Computed values

Crystal & Space group & Method & Result \\
\hline
B3InP2Sb2 & R3m, No. 160 & SevenNet-0 (machine-learned potential) & cell volume V (hexagonal axes, 24 atoms) 435.6 Å³ \\
Br6CsPuRb2 & P21/c, No. 14 & r2SCAN+U & cell volume V (Z = 2) 847.8 Å³ \\
Cd4S2SeTe & P3m1, No. 156 & DFT (PBEsol) & cell volume V 220.9 Å³; number of atoms in the cell 8 \\
K2O8PbSSe & R3m, No. 160 & DFT (PBEsol) & cell volume V (hexagonal axes) 569.2 Å³; number of atoms in the cell 39 \\
IrLa2 & R-3m, No. 166 & DFT (r2SCAN) & cell volume V (hexagonal axes) 296.3 Å³; number of formula units Z 3 \\
MgSnAs8 & C2221 & r2SCAN+rVV10 & cell volume V 948.0 Å³; number of formula units Z 4 \\
V2W & C2/m, No. 12 & DFT (PBEsol) & cell volume V (Z = 2) 83.45 Å³; volume per atom 13.91 Å³ \\
alpha-tin & - & DFT (PBEsol) & cell volume V 278.9 Å³; number of atoms in the cell 8 \\
zirconium germanate & I41/a, No. 88 & DFT (PBEsol) & cell volume V (24 atoms) 249.6 Å³ \\
orthorhombic BaF2 & Pnma & hybrid DFT (HSE06) & cell volume V (12 atoms) 217.9 Å³ \\
K4LiPu3O8 & C2/m & r2SCAN+U & cell volume V (32 atoms) 525.1 Å³; volume per atom 16.41 Å³ \\
CaMoO6Pb2 & Fm-3m, No. 225 & DFT (PBE) & cell volume V (Z = 4) 581.1 Å³; volume per atom 14.53 Å³ \\
CoNiV6 & Pm-3, No. 200 & DFT (r2SCAN) & cell volume V 99.24 Å³; number of formula units Z 1 \\
Al2AsSb & R3m & PET-MAD-S 1.6 (machine-learned potential) & cell volume V (hexagonal axes) 314.0 Å³; number of formula units Z 3 \\
Si6Ti2W & C222, No. 21 & DFT (r2SCAN) & cell volume V (Z = 2) 246.4 Å³ \\
BaMgO6Te2 & Pnma, No. 62 & DFT (r2SCAN) & cell volume V 620.8 Å³; number of formula units Z 4 \\